{"compound": "Ca2AuN", "space_group": "Cmcm, no. 63", "method": "r2SCAN", "principal component of the electric field gradient at the nitrogen site [×10²¹ V/m²]": -1.34, "magnitude of CQ(N) [MHz]": 0.660, "N NQR frequency ν_NQR (highest line) [MHz]": 0.545}
{"compound": "NaCaZnScSi4O12", "space_group": "C2, no. 5", "method": "r2SCAN", "principal component of the electric field gradient at the scandium site [×10²¹ V/m²]": 1.18, "scandium electric field gradient (EFG) asymmetry parameter": 0.94, "magnitude of CQ(Sc) [MHz]": 6.28, "Sc NQR frequency ν_NQR (highest line) [MHz]": 1.22}
{"compound": "Ca3CdBr8", "space_group": "R-3m, no. 166", "method": "r²SCAN+rVV10", "principal component of the electric field gradient at the cadmium site [×10²¹ V/m²]": 2.69, "cadmium electric field gradient (EFG) asymmetry parameter": 0.00}
{"compound": "LaHfAuAs3", "space_group": "P21/m, no. 11", "method": "r2SCAN", "principal component of the electric field gradient at the lanthanum site [×10²¹ V/m²]": 7.78, "lanthanum electric field gradient (EFG) asymmetry parameter": 0.74, "magnitude of CQ(La) [MHz]": 38.8, "La NQR frequency ν_NQR (highest line) [MHz]": 7.83, "principal component of the electric field gradient at the hafnium site [×10²¹ V/m²]": -8.01}
{"compound": "Ca2Pt4Zn3Al", "space_group": "P-4m2, no. 115", "method": "r2SCAN", "principal component of the electric field gradient at the calcium site [×10²¹ V/m²]": 0.65, "calcium electric field gradient (EFG) asymmetry parameter": 0.69, "magnitude of CQ(Ca) [MHz]": 0.638, "Ca NQR frequency ν_NQR (highest line) [MHz]": 0.130, "principal component of the electric field gradient at the aluminum site [×10²¹ V/m²]": -0.05, "aluminum electric field gradient (EFG) asymmetry parameter": 0.00}
{"compound": "BaAu4Ge12", "space_group": "Im-3, no. 204", "method": "r2SCAN", "principal component of the electric field gradient at the barium site [×10²¹ V/m²]": 0.00, "principal component of the electric field gradient at the germanium site [×10²¹ V/m²]": -7.50, "germanium electric field gradient (EFG) asymmetry parameter": 0.18, "magnitude of CQ(Ge) [MHz]": 35.5, "Ge NQR frequency ν_NQR (highest line) [MHz]": 5.91}
{"compound": "CaAg8", "space_group": "I4/mmm", "method": "r2SCAN", "principal component of the electric field gradient at the calcium site [×10²¹ V/m²]": -1.26, "calcium electric field gradient (EFG) asymmetry parameter": 0.00, "magnitude of CQ(Ca) [MHz]": 1.24, "Ca NQR frequency ν_NQR (highest line) [MHz]": 0.267}
{"compound": "Y2Zn2GeSi", "space_group": "Pmmn, no. 59", "method": "r2SCAN", "principal component of the electric field gradient at the silicon site [×10²¹ V/m²]": -0.21, "silicon electric field gradient (EFG) asymmetry parameter": 0.48}
{"compound": "Sr2AgAu4Sb3", "space_group": "P-4m2, no. 115", "method": "r²SCAN+rVV10", "principal component of the electric field gradient at the strontium site [×10²¹ V/m²]": 1.64, "strontium electric field gradient (EFG) asymmetry parameter": 0.66, "magnitude of CQ(Sr) [MHz]": 12.1, "Sr NQR frequency ν_NQR (highest line) [MHz]": 1.95, "principal component of the electric field gradient at the silver site [×10²¹ V/m²]": 3.40, "silver electric field gradient (EFG) asymmetry parameter": 0.00}
{"compound": "NiCr15O24", "space_group": "R3", "method": "r²SCAN+U", "principal component of the electric field gradient at the nickel site [×10²¹ V/m²]": -0.09, "nickel electric field gradient (EFG) asymmetry parameter": 0.00, "magnitude of CQ(Ni) [MHz]": 0.351, "Ni NQR frequency ν_NQR (highest line) [MHz]": 0.175}
{"compound": "CdZnNi2F8", "space_group": "Cmmm, no. 65", "method": "r²SCAN+U", "principal component of the electric field gradient at the cadmium site [×10²¹ V/m²]": 4.93, "cadmium electric field gradient (EFG) asymmetry parameter": 0.16, "principal component of the electric field gradient at the zinc site [×10²¹ V/m²]": 1.45, "zinc electric field gradient (EFG) asymmetry parameter": 0.18, "magnitude of CQ(Zn) [MHz]": 4.28, "Zn NQR frequency ν_NQR (highest line) [MHz]": 1.28}
{"compound": "RbBeBr3", "space_group": "C2/m, no. 12", "method": "r²SCAN+rVV10", "principal component of the electric field gradient at the rubidium site [×10²¹ V/m²]": 1.55, "rubidium electric field gradient (EFG) asymmetry parameter": 0.50, "magnitude of CQ(Rb) [MHz]": 5.01, "Rb NQR frequency ν_NQR (highest line) [MHz]": 2.61, "principal component of the electric field gradient at the beryllium site [×10²¹ V/m²]": -0.20, "beryllium electric field gradient (EFG) asymmetry parameter": 0.86}